Simulation summary

NiPt2Co (P2/m) by HSE12 => DOS near E_F (about ±0.2 eV) 0.283 states/eV per atom, spin polarization near the Fermi level -9.41 %, shear modulus (VRH average) 103.3 GPa, Hill-averaged Young's modulus 265.3 GPa, largest local spin magnetic moment μ_spin 2.294 μB, ν_VRH 0.284
Au3AsTe4 (I-42m) by r2SCAN => DOS near E_F (about ±0.2 eV) 0.408 states/eV per atom
NbRh2Zn (Fm-3m) by rev-vdW-DF2 => DOS near E_F (about ±0.2 eV) 0.803 states/eV per atom, mean Fermi velocity ⟨v_F⟩ 2.649 10⁵ m/s
CoIrRuNb (Pmmm), (001) plane strained biaxially by -1.6% by HSE03+SOC => DOS near E_F (about ±0.2 eV) 0.517 states/eV per atom, mean Fermi velocity ⟨v_F⟩ 5.406 10⁵ m/s, total energy per atom referenced to zero strain 11.83 meV per atom, mean in-plane stress (negative in compression) -8.911 GPa
Ir2Mo5Ti (P-4m2), +4.5% strain applied along the [100] axis by PBEsol => DOS near E_F (about ±0.2 eV) 1.082 states/eV per atom, total energy per atom referenced to zero strain 37.19 meV per atom, σ (uniaxial, tension positive) 16.94 GPa
La4GeAsTe2 (P2/m), (010) plane strained biaxially by -1% by PBEsol => DOS near E_F (about ±0.2 eV) 0.331 states/eV per atom, total energy per atom referenced to zero strain 2.346 meV per atom, mean in-plane stress (negative in compression) -1.223 GPa
SrPd2Al (Pmmn) by LDA => DOS near E_F (about ±0.2 eV) 0.371 states/eV per atom
AlCu2 (C2/m), with the lattice vectors of Ag2Al by PBEsol+D3 => DOS near E_F (about ±0.2 eV) 0.344 states/eV per atom
AlSc2Mg (Fm-3m), with the lattice vectors of MgY2Al by rSCAN => DOS near E_F (about ±0.2 eV) 0.768 states/eV per atom, mean Fermi velocity ⟨v_F⟩ 3.241 10⁵ m/s
Hf5Ru4In (P4/mmm), (101) surface, 9.4 Å film by MS-PBEl => DOS near E_F (about ±0.2 eV) 0.703 states/eV per atom
Rh2FeZr3 (P4/mmm) by HSE03 => DOS near E_F (about ±0.2 eV) 0.589 states/eV per atom, spin polarization near the Fermi level 10.98 %, largest local spin magnetic moment μ_spin 2.885 μB
Ni2LaP2 (I4/mmm) by v2-sregTM => DOS near E_F (about ±0.2 eV) 0.415 states/eV per atom
Al6Ga2Co (P-62m) by HISS => DOS near E_F (about ±0.2 eV) 0.196 states/eV per atom
AlSrF6 (Fm-3m) by mBEEF => DOS near E_F (about ±0.2 eV) 1.708 states/eV per atom
InGaNSb (R3m) by LDA => DOS near E_F (about ±0.2 eV) 0.379 states/eV per atom
SnCo (Pm-3m) by r2SCAN+SOC => DOS near E_F (about ±0.2 eV) 0.296 states/eV per atom, largest local spin magnetic moment μ_spin 1.093 μB, largest magnitude of the atomic orbital moment μ_L 0.050 μB
Al7Cu (P4/mmm), with the lattice vectors of AgAl7 by PBEsol (remark: doubtful) => DOS near E_F (about ±0.2 eV) 0.376 states/eV per atom
ZnZr3 (Pmmm) by HSE06 => DOS near E_F (about ±0.2 eV) 0.828 states/eV per atom, shear modulus (VRH average) 25.78 GPa, Hill-averaged Young's modulus 70.27 GPa, ν_VRH 0.363, longitudinal sound velocity v_l (polycrystalline) 4.201 km s⁻¹, speed of sound (shear waves, polycrystal) 1.950 km s⁻¹
BeSe2 (C2/m), pressure: 2 GPa by HSE06 (remark: doubtful) => DOS near E_F (about ±0.2 eV) 0.066 states/eV per atom, enthalpy with the Pnnm phase taken as zero 98.71 meV per atom
Al5Co4Ir (P4/mmm) by BLYP => DOS near E_F (about ±0.2 eV) 0.501 states/eV per atom
ZrMo2N (Cmmm), with the lattice vectors of Hf2ZrN by r2SCAN => DOS near E_F (about ±0.2 eV) 0.959 states/eV per atom, mean Fermi velocity ⟨v_F⟩ 2.889 10⁵ m/s
ZrSn2Se4Te2 (P3m1), +1.5% biaxial strain in the (0001) plane, other dimensions held by r2SCAN-L => DOS near E_F (about ±0.2 eV) 0.106 states/eV per atom
Mo2Ta (Cmme) by LDA => DOS near E_F (about ±0.2 eV) 0.558 states/eV per atom
Cu5NiPt4 (P4/mmm), (001) plane strained biaxially by +2% by vdW-DF-cx (remark: doubtful) => DOS near E_F (about ±0.2 eV) 1.094 states/eV per atom, spin polarization near the Fermi level -17.83 %, largest local spin magnetic moment μ_spin 0.239 μB